{"compound": "Al2As2BiIn2Sb", "space_group": "Pmm2", "method": "r2SCAN", "cell volume (Z = 1) [Å³]": 235.2}
{"compound": "BiIn2PbZr12", "space_group": "Fm-3", "method": "PET-MAD-S 1.6 (machine-learned potential)", "unit cell volume [Å³]": 1463, "number of formula units Z": 4}
{"compound": "LiSrInN2", "space_group": "P3m1", "method": "r2SCAN", "cell volume [Å³]": 72.80, "number of atoms in the cell": 5}
{"compound": "NbO4W", "space_group": "Cmmm", "method": "PET-MAD-S 1.6 (machine-learned potential)", "conventional cell volume (Z = 2) [Å³]": 136.3}
{"compound": "LiInO2 (lithium indium oxide)", "space_group": "R-3m", "method": "MACE-MPA-0 (machine-learned potential)", "volume of the unit cell (hexagonal axes) [Å³]": 135.7, "number of atoms in the cell": 12}
{"compound": "LiPSr", "space_group": "P4/nmm", "method": "HISS+SOC", "cell volume [Å³]": 129.2, "number of atoms in the cell": 6}
{"compound": "HgSeTe4Zn4", "space_group": "P1", "method": "r2SCAN", "cell volume V [Å³]": 285.5, "number of formula units Z": 1}
{"compound": "Sr2Sn", "space_group": "Fm-3m", "method": "r2SCAN", "volume of the unit cell [Å³]": 513.6, "number of formula units Z": 4}
{"compound": "Hf3O8Zr", "space_group": "Pmm2", "method": "PBEsol", "unit-cell volume [Å³]": 131.9, "number of formula units Z": 1}
{"compound": "Nb3Ni4V", "space_group": "I4mm", "method": "r2SCAN", "unit cell volume (Z = 2) [Å³]": 220.2}
{"compound": "Zn2SeTe", "space_group": "P-6m2", "method": "PBEsol", "cell volume [Å³]": 82.75, "number of formula units Z": 1}
{"compound": "AgAlCuZr", "space_group": "P4mm", "method": "SevenNet-0 (machine-learned potential)", "unit-cell volume [Å³]": 66.78, "number of formula units Z": 1}
{"compound": "LiNa3Te2", "space_group": "P-4m2", "method": "PBEsol", "conventional cell volume [Å³]": 177.7, "number of formula units Z": 1}
{"compound": "O4RuSi", "space_group": "P1", "method": "r2SCAN", "unit cell volume (72 atoms) [Å³]": 813.6}
{"compound": "P2VW", "space_group": "P-3m1", "method": "r2SCAN", "cell volume V [Å³]": 55.20, "number of atoms in the cell": 4, "volume per atom [Å³]": 13.80}
{"compound": "KFeF3", "space_group": "Cmmm", "method": "r2SCAN+U", "volume of the unit cell (Z = 2) [Å³]": 139.6}
{"compound": "B3Ru2", "space_group": "P6_3/mmc", "method": "r2SCAN", "volume of the unit cell (10 atoms) [Å³]": 93.50}
{"compound": "YSe2 (yttrium diselenide)", "space_group": "Immm", "method": "PBEsol", "unit cell volume (12 atoms) [Å³]": 283.8}
{"compound": "Cd2IP", "space_group": "P3m1", "method": "MACE-MPA-0 (machine-learned potential)", "unit cell volume (Z = 1) [Å³]": 130.6}
{"compound": "Pb3Se2SnTe2", "space_group": "R3m", "method": "r2SCAN+rVV10", "conventional cell volume (hexagonal axes, 24 atoms) [Å³]": 741.0}
{"compound": "MoNi4ReTi6", "space_group": "I4/mmm", "method": "optB88-vdW", "unit-cell volume [Å³]": 340.5, "number of atoms in the cell": 24}
{"compound": "tetragonal PbTiO3", "space_group": "P4mm", "method": "MACE-MPA-0+D3(BJ) (machine-learned potential)", "unit cell volume [Å³]": 67.32, "number of atoms in the cell": 5, "volume per atom [Å³]": 13.46}
{"compound": "Ba2Mg6In", "space_group": "P-3m1", "method": "HSE06", "volume of the conventional unit cell (Z = 1) [Å³]": 276.1}
{"compound": "BeNi2Si", "space_group": "P4/mmm", "method": "HSE12s", "unit cell volume (4 atoms) [Å³]": 38.92}